H3 Np1 (space group Cmc2_1, no. 36) by r²SCAN => unit cell volume 494.9 Å³, number of atoms in the cell 48